When lithium hydrogen difluoride (LiHF2) (R-3m) is calculated with r²SCAN, the nearest neighbours (H–F) is 1.13 Å and the nearest neighbours (Li–F) is 2.01 Å.

When Au3Al (Pmmn) is calculated with r²SCAN, the nearest neighbours (Au–Al) is 2.78 Å.